Simulation summary

r²SCAN run on manganese(II) tantalate [C2/m], on the lattice of MnV2O6 finished: average nearest-neighbor distance ⟨d_NN⟩ = 1.856 Å, average nearest-neighbor distance at the 4-coordinate Ta site = 1.855 Å
HSE run on ScWN₃ [P2₁/m], (001) face, 15.0 Å film finished: average nearest-neighbor distance ⟨d_NN⟩ = 1.905 Å, separation of the film's two opposite outermost atomic planes = 13.31 Å, min. internuclear distance = 1.785 Å
HSE06+D3 run on ordered MoSe₁.₅Te₀.₅ [P2/m], free-standing 2D crystal, 3 layers finished: average nearest-neighbor distance ⟨d_NN⟩ = 2.537 Å, vertical distance between the top and bottom atoms = 17.00 Å, mean interlayer spacing ⟨d⟩ = 6.741 Å